La2SiBr2 [C2/m], species: O2 / r2SCAN+rVV10 / energy release (−ΔE) on reactive uptake of O2 12.52 eV per molecule / gravimetric O2 uptake in the first step 2.9 %
La6Al2As7 [R-3], species: O2 / DFT-r2SCAN / energy release (−ΔE) on reactive uptake of O2 11.03 eV per molecule / gravimetric O2 uptake in the first step 1.7 %